Simulation summary

* black P (Cmce), -0.75% uniaxial strain along [100]: HSE06+D3(BJ) calculated electronic band gap 0.00 eV [lab value: unstrained P (A17, Cmce): band gap 0.3 eV]
* CePdP (P6₃/mmc, #194): r²SCAN calculated electronic band gap 0.00 eV
* AgPbSeF(100) slab (P4/nmm, #129), slab thickness = 12.3 Å: HISS calculated electronic band gap 2.40 eV
* Ir7Ga3 (C2/m), on the lattice of Co7Ga3: r²SCAN calculated electronic band gap 0.00 eV